According to our DFT code (r2SCAN), GeO$_{2}$ with Al impurities at 10^18 cm⁻³, grown at 1100 °C under conditions corresponding to 0.3 on a scale from anion-poor (0) to anion-rich (1) has a Fermi energy at 300 K of 0.119 eV, a base-10 logarithm of the compensating charge per cubic centimeter of 16.36, a solid solubility as log10(atoms/cm³) of 19.04 and a supersaturation (μ − μ$_{sat}$) of -0.505 eV. At the VASP (PBEsol with hybrid band edges) level, ZnO with Li impurities at 10^16.3 cm⁻³, grown at 1300 °C under conditions corresponding to 1 on a scale from anion-poor (0) to anion-rich (1) shows a Fermi energy at 300 K of 1.44 eV, a solid solubility as log10(atoms/cm³) of 21.19 and a supersaturation (μ − μ$_{sat}$) of -1.70 eV.